Calculations on the Zn_i defect in SrMg2O3 (Immm, No. 71) with r2SCAN, against HSE06's band edges yield a defect's donor level, below the conduction-band bottom of 1.77 eV, a defect's acceptor level, above the valence-band top of 4.30 eV and a defect's deepest level, from the nearer band edge of 1.77 eV. Calculations on the Fe_Cd defect in Cd3Te2S (P3m1, No. 156) with r2SCAN+rVV10, against HSE06's band edges yield a defect's donor level, below the conduction-band bottom of 0.60 eV and a defect's deepest level, from the nearer band edge of 0.39 eV. With r2SCAN+rVV10, against HSE06's band edges, we obtain for the H_i defect in Cs2Se (Pnma, No. 62) a defect's donor level, below the conduction-band bottom of 1.19 eV, a defect's acceptor level, above the valence-band top of 1.72 eV, a defect's deepest level, from the nearer band edge of 1.19 eV and a formation energy of interstitial H⁺ at the valence-band top of 0.01 eV. Calculations on interstitial Cl in In3AlP4 (P-43m) with r2SCAN, against HSE06's band edges yield a defect's donor level, below the conduction-band bottom of 0.83 eV and a defect's deepest level, from the nearer band edge of 0.83 eV. Calculations on interstitial F in InAsSe3 (Cmc21) with r2SCAN+rVV10, against HSE06's band edges yield a defect's donor level, below the conduction-band bottom of 0.83 eV, a defect's acceptor level, above the valence-band top of 0.39 eV and a defect's deepest level, from the nearer band edge of 0.39 eV. Calculations on the Cu_Ga defect in monoclinic Ga2O3 with r2SCAN, against HSE06's band edges yield a defect's donor level, below the conduction-band bottom of 3.70 eV, a defect's acceptor level, above the valence-band top of 2.65 eV, a defect's deepest level, from the nearer band edge of 1.53 eV, a peak of the defect's emission of 1.82 eV and a defect's classical barrier to capture of 1.01 eV. With r2SCAN+rVV10, against HSE06's band edges, we obtain for the Co_Si defect in Ag2MgSiTe4 (I-42m, No. 121) a defect's donor level, below the conduction-band bottom of 1.25 eV, a defect's acceptor level, above the valence-band top of 0.49 eV, a defect's deepest level, from the nearer band edge of 0.49 eV, a peak of the defect's emission of 0.87 eV and a defect's classical barrier to capture of 2.86 eV. Calculations on the La_Sr defect in Sr4Bi2O (I4mm, No. 107) with a hydrogen-like model (on r2SCAN+rVV10's band mass) (remark: a hydrogen-like estimate) yield a defect's donor level, below the conduction-band bottom of 0.01 eV and a defect's deepest level, from the nearer band edge of 0.01 eV. Calculations on interstitial H in B2AsP (P-4m2) with r2SCAN, against HSE06's band edges yield a defect's donor level, below the conduction-band bottom of 1.01 eV, a defect's deepest level, from the nearer band edge of 0.60 eV, a defect's acceptor level, above the valence-band top of 1.38 eV and a formation energy of interstitial H⁺ at the valence-band top of 2.39 eV. With r2SCAN+rVV10, against HSE06's band edges, we obtain for the Bi_Ge defect in Ge4SeS3 (P-1, No. 2) a defect's donor level, below the conduction-band bottom of 0.40 eV, a defect's acceptor level, above the valence-band top of 1.23 eV and a defect's deepest level, from the nearer band edge of 0.40 eV.